We ran a calculation of effective masses (r2SCAN on PBE0's structure, without spin-orbit coupling) on LaBiMn2O6 in R3 and found that its electron mass in the lightest direction is 0.92 mₑ, its electron mass in the heaviest direction is 1.12 mₑ, its density-of-states mass of the electrons is 1.53 mₑ, its electrons' distance to the next band at their edge is 1.57 eV, its electrons' least distance to the next band, among the states near their edge is 1.33 eV and its mean hole mass is 0.79 mₑ. When orthorhombic HgCdAsBr in I2_12_12_1, No. 24 is calculated with r²SCAN, the electron mass in the lightest direction is 0.15 mₑ, the electron mass in the heaviest direction is 0.17 mₑ, the density-of-states mass of the electrons is 0.15 mₑ, the electrons' distance to the next band at their edge is 1.86 eV, the electrons' least distance to the next band, among the states near their edge is 1.74 eV and the distance from the electrons' edge to the other spin's is 0.00 eV. We ran r²SCAN on cubic Tl2CuScBr6 in Fm-3m, No. 225 and found that its electron mass in the lightest direction is 2.833 mₑ, its electron mass in the heaviest direction is 2.833 mₑ, its density-of-states mass of the electrons is 6.961 mₑ, its electrons' distance to the next band at their edge is 0.19 eV, its hole mass in the lightest direction is 1.627 mₑ and its hole mass in the heaviest direction is 1.627 mₑ. We ran r²SCAN on LaPO4 in I41/amd and found that its electron mass in the lightest direction is 7.73 mₑ, its electron mass in the heaviest direction is 11.25 mₑ, its density-of-states mass of the electrons is 10.52 mₑ, its electrons' distance to the next band at their edge is 0.16 eV, its electrons' least distance to the next band, among the states near their edge is 0.00 eV and its distance from the electrons' edge to the other spin's is 0.00 eV. When tetragonal Cu3Ga3Se4Br4 in P-4, No. 81 is calculated with r²SCAN, the electron mass in the lightest direction is 0.22 mₑ, the electron mass in the heaviest direction is 0.28 mₑ, the density-of-states mass of the electrons is 0.22 mₑ, the electrons' distance to the next band at their edge is 1.19 eV, the electrons' least distance to the next band, among the states near their edge is 1.10 eV and the hole mass in the lightest direction is 1.13 mₑ. When BaAu2GeSe4 in I222 is calculated with PBE, the electron mass in the lightest direction is 0.45 mₑ, the electron mass in the heaviest direction is 0.64 mₑ, the density-of-states mass of the electrons is 0.52 mₑ, the electrons' distance to the next band at their edge is 1.60 eV, the electrons' least distance to the next band, among the states near their edge is 1.42 eV and the hole mass in the lightest direction is 0.33 mₑ. When monoclinic AgNO3·H2O in C2, No. 5 is calculated with r2SCAN+rVV10, the electron mass in the lightest direction is 0.54 mₑ, the electron mass in the heaviest direction is 8.92 mₑ, the density-of-states mass of the electrons is 1.44 mₑ, the electrons' distance to the next band at their edge is 0.75 eV, the electrons' least distance to the next band, among the states near their edge is 0.69 eV and the hole mass in the lightest direction is 2.13 mₑ. We ran r²SCAN on trigonal CaZnPH in P3m1, No. 156 and found that its electron mass in the lightest direction is 0.39 mₑ, its electron mass in the heaviest direction is 0.90 mₑ, its density-of-states mass of the electrons is 1.32 mₑ, its electrons' distance to the next band at their edge is 1.56 eV, its electrons' least distance to the next band, among the states near their edge is 1.24 eV and its hole mass in the lightest direction is 0.42 mₑ. We ran r²SCAN on rhombohedral hafnium disulphide (HfS2) in R-3m, No. 166 and found that its electron mass in the lightest direction is 0.46 mₑ, its electron mass in the heaviest direction is 2.63 mₑ, its density-of-states mass of the electrons is 2.30 mₑ, its electrons' distance to the next band at their edge is 2.89 eV, its electrons' least distance to the next band, among the states near their edge is 2.58 eV and its hole mass in the lightest direction is 0.37 mₑ. We ran r²SCAN on Ba2MgH6 in P-3m1 and found that its electron mass in the lightest direction is 0.21 mₑ, its electron mass in the heaviest direction is 0.80 mₑ, its density-of-states mass of the electrons is 0.84 mₑ, its electrons' distance to the next band at their edge is 1.08 eV, its electrons' least distance to the next band, among the states near their edge is 0.92 eV and its hole mass in the lightest direction is 0.58 mₑ. When α-mercuric sulfide is calculated with r²SCAN, the electron mass in the lightest direction is 0.381 mₑ, the electron mass in the heaviest direction is 0.771 mₑ, the density-of-states mass of the electrons is 0.642 mₑ, the electrons' distance to the next band at their edge is 1.90 eV, the hole mass in the lightest direction is 1.601 mₑ and the hole mass in the heaviest direction is 3.991 mₑ. In experiments on HgS (β, F-43m), the electron mass is 0.028 m_e. We ran PBE on orthorhombic HgSi2O4 in Imma, No. 74 and found that its electron mass in the lightest direction is 0.49 mₑ, its electron mass in the heaviest direction is 1.16 mₑ, its density-of-states mass of the electrons is 1.99 mₑ, its electrons' distance to the next band at their edge is 1.34 eV, its electrons' least distance to the next band, among the states near their edge is 0.91 eV and its hole mass in the lightest direction is 0.83 mₑ.